Compound	Symmetry	Case	Theory	Work function [eV]
yttrium ruthenium silicide (YRu$_{3}$Si$_{2}$)	P6/mmm, #191	(0001) slab, outermost layer 3 Ru, subsurface YSi$_{2}$	r²SCAN	4.68